Mg₃HgSeSTe₂ (P3m1) by MACE-MPA-0 (machine-learned potential) => cell volume 243.9 Å³, number of atoms in the cell 8